Computed values

Compound & Symmetry & Theory & Remark & Total magnetic moment per formula unit [μB] \\
\hline
Sb$_2$Te$_2$Se & R3m, #160 & HSE06+D3 & - & 0.00 \\
TaTiTbN$_4$ & Pnma, #62 & r²SCAN+rVV10 & 4f moments left out & 0.00 \\
Ti2NbCu & P42/mmc & r²SCAN+rVV10 & - & 0.00 \\
Cu$_3$VZr$_2$ & R$\bar{3}$m, #166 & DFT-PBEsol & another spin order may be lower & 0.95 \\
MgBaTe$_2$ & Fdd2, #43 & r²SCAN+rVV10 & - & 0.00 \\
Sn$_2$CuCoSc$_2$ & Pmc2$_1$, #26 & DFT (r2SCAN) & - & 0.00 \\
RuCr & Pm$\bar{3}$m, #221 & rSCAN & other calculations of this phase find no net moment & 2.16 \\
Zn$_5$Cu$_4$ & P4/mmm, #123 & r²SCAN+rVV10 & - & 0.00 \\
ZnIrNi$_2$N & P4/mmm, #123 & DFT (r2SCAN) & - & 0.00 \\
CsSc12Si2Te12 & P21/m & r²SCAN+rVV10 & the magnetic order is undecided & 0.00 \\
FeMn$_{12}$Sr & Fm$\bar{3}$c, #226 & DFT-PBE & - & 0.00 \\
PbSi53 & F-43m & hybrid DFT (HSE06) & - & 0.00 \\
Ho$_{6}$CoPb$_{2}$ & P$\bar{6}$2m & DFT (r2SCAN) & 4f moments left out & 2.86 \\
CuScTiBSe2 & P3m1 & DFT (r2SCAN) & - & 0.00 \\
Au$_2$Ba & P6/mmm, #191 & DFT (r2SCAN) & - & 0.00 \\
calcium ferrite-type CaAl$_2$O$_4$ & Pnma, #62 & r²SCAN+rVV10 & - & 0.00 \\